First-principles data

| Crystal | Symmetry | Method | Reuss bulk modulus at 300 K by a learned potential [GPa] |
|---|---|---|---|
| intermetallic CaAuAl | Pnma, No. 62 | a learned potential, Reuss's bound at 300 K, on a structure that the potential relaxed and DFT didn't | 71.2 |